Computed values

| Crystal | Space group | Functional | Result |
|---|---|---|---|
| Sb4Se4TeS | C2/m | r²SCAN+rVV10 | conventional cell volume 553.0 Å³; number of formula units Z 2 |
| NiPdTe2 | P-3m1, no. 164 | r²SCAN+rVV10 | unit-cell volume 79.04 Å³; number of atoms in the cell 4 |